DFT results

crystal  space group  method  result
CePaTi2O8  I-4  r2SCAN meta-GGA  distance between the nearest titanium and oxygen atoms 1.84 Å; distance between the nearest protactinium and oxygen atoms 2.27 Å; distance between the nearest cerium and oxygen atoms 2.40 Å
La4Bi3N2  C2/m  r²SCAN+rVV10  distance between the nearest lanthanum and nitrogen atoms 2.14 Å; first-neighbor distance r(Bi–Bi) 3.00 Å; distance between the nearest lanthanum and bismuth atoms 3.23 Å
RbCuBr3  I4/mmm  r²SCAN+rVV10  distance between the nearest copper and bromine atoms 2.35 Å; distance between the nearest rubidium and bromine atoms 3.63 Å
Ba2Pd4Zn3In  P-4m2  r2SCAN meta-GGA  distance between the nearest palladium and zinc atoms 2.58 Å; distance between the nearest palladium and indium atoms 2.69 Å; distance between the nearest barium and palladium atoms 3.39 Å
Ba2CuS3  Immm  r²SCAN+rVV10  distance between the nearest copper and sulfur atoms 2.29 Å; distance between the nearest barium and sulfur atoms 3.10 Å
titanium niobate (TiNb2O7)  P1  r2SCAN meta-GGA  distance between the nearest titanium and oxygen atoms 1.74 Å; distance between the nearest niobium and oxygen atoms 1.77 Å
EuCdPb  P6_3mc  r2SCAN meta-GGA  distance between the nearest cadmium and lead atoms 2.99 Å; distance between the nearest europium and cadmium atoms 3.31 Å
Rb2K3TlBr6  C2/m  r²SCAN+rVV10  distance between the nearest potassium and bromine atoms 3.26 Å; distance between the nearest thallium and bromine atoms 3.34 Å; distance between the nearest rubidium and bromine atoms 3.37 Å
BaSrZn  I4mm  r2SCAN meta-GGA  distance between the nearest strontium and zinc atoms 3.37 Å; distance between the nearest barium and zinc atoms 3.50 Å
Ni2PdPtSi2  P4mm  r2SCAN meta-GGA  distance between the nearest nickel and silicon atoms 2.29 Å; distance between the nearest palladium and silicon atoms 2.36 Å; distance between the nearest platinum and silicon atoms 2.37 Å
CsBiCrCl6  C2  r²SCAN+U+rVV10  distance between the nearest chromium and chlorine atoms 2.40 Å; distance between the nearest bismuth and chlorine atoms 2.64 Å; distance between the nearest cesium and chlorine atoms 3.41 Å
β-zirconium  -  r2SCAN meta-GGA  first-neighbor distance r(Zr–Zr) 3.10 Å
Ti4NbC4  I4/m  r2SCAN meta-GGA  distance between the nearest titanium and carbon atoms 2.06 Å; distance between the nearest niobium and carbon atoms 2.19 Å
NdBi(PO4)2  I-4m2  r2SCAN meta-GGA  distance between the nearest phosphorus and oxygen atoms 1.54 Å; distance between the nearest bismuth and oxygen atoms 2.42 Å; distance between the nearest neodymium and oxygen atoms 2.42 Å
Mg2Rh2As  P4/mbm  r2SCAN meta-GGA  distance between the nearest rhodium and arsenic atoms 2.38 Å; distance between the nearest magnesium and rhodium atoms 2.68 Å
BaZn3Sn4O12  Im-3  r2SCAN meta-GGA  distance between the nearest zinc and oxygen atoms 2.04 Å; distance between the nearest tin and oxygen atoms 2.07 Å; distance between the nearest barium and oxygen atoms 2.80 Å
La2Zn7In  P-4m2  r2SCAN meta-GGA  first-neighbor distance r(Zn–Zn) 2.46 Å; distance between the nearest zinc and indium atoms 2.67 Å; distance between the nearest lanthanum and zinc atoms 3.32 Å
PbCl3F4  P-1  r²SCAN+rVV10  distance between the nearest lead and fluorine atoms 1.98 Å; first-neighbor distance r(Cl–Cl) 2.00 Å
Rb6CeCl8  Fm-3m  r²SCAN+U  distance between the nearest cerium and chlorine atoms 2.90 Å; distance between the nearest rubidium and chlorine atoms 3.33 Å
TlCuOsO5  C2/c  r²SCAN+U  distance between the nearest osmium and oxygen atoms 1.83 Å; distance between the nearest copper and oxygen atoms 1.90 Å; distance between the nearest thallium and oxygen atoms 2.52 Å
ScIr4CuGa2  P4/mmm  r2SCAN meta-GGA  distance between the nearest iridium and copper atoms 2.59 Å; distance between the nearest iridium and gallium atoms 2.59 Å; distance between the nearest scandium and iridium atoms 2.68 Å
CaIrSi3  I4mm  r2SCAN meta-GGA  distance between the nearest iridium and silicon atoms 2.35 Å; distance between the nearest calcium and silicon atoms 3.09 Å
V2Ir3Pt3  Pm  r2SCAN meta-GGA  distance between the nearest vanadium and iridium atoms 2.66 Å; distance between the nearest iridium and platinum atoms 2.68 Å; first-neighbor distance r(Pt–Pt) 2.69 Å; distance between the nearest vanadium and platinum atoms 2.69 Å
Pd2PtSn4  C2/m  r2SCAN meta-GGA  distance between the nearest palladium and tin atoms 2.69 Å; distance between the nearest platinum and tin atoms 2.71 Å
stannite-type Cu2ZnSiTe4  -  r²SCAN+rVV10  distance between the nearest copper and tellurium atoms 2.54 Å; distance between the nearest silicon and tellurium atoms 2.55 Å; distance between the nearest zinc and tellurium atoms 2.66 Å
C21H24O11  P1  r²SCAN+rVV10  distance between the nearest carbon and hydrogen atoms 1.08 Å; distance between the nearest carbon and oxygen atoms 1.21 Å; first-neighbor distance r(C–C) 1.38 Å
Tl2HgVCl6  I4/m  r²SCAN+U+rVV10  distance between the nearest vanadium and chlorine atoms 2.47 Å; distance between the nearest mercury and chlorine atoms 2.60 Å; distance between the nearest thallium and chlorine atoms 3.22 Å
Ca3Ag  Cmcm  r2SCAN meta-GGA  distance between the nearest calcium and silver atoms 3.12 Å
TiTaRhIr  I-4m2  r2SCAN meta-GGA  distance between the nearest tantalum and rhodium atoms 2.74 Å; distance between the nearest titanium and iridium atoms 2.74 Å; distance between the nearest titanium and rhodium atoms 2.74 Å
C20H16Br2  P-1  r²SCAN+rVV10  distance between the nearest carbon and hydrogen atoms 1.08 Å; first-neighbor distance r(C–C) 1.38 Å; distance between the nearest carbon and bromine atoms 2.00 Å
HgH2S  C2/m  r²SCAN+rVV10  distance between the nearest hydrogen and sulfur atoms 1.35 Å; first-neighbor distance r(Hg–Hg) 3.14 Å
berlinite (aluminum orthophosphate)  P3_121  r2SCAN meta-GGA  distance between the nearest phosphorus and oxygen atoms 1.53 Å; distance between the nearest aluminum and oxygen atoms 1.74 Å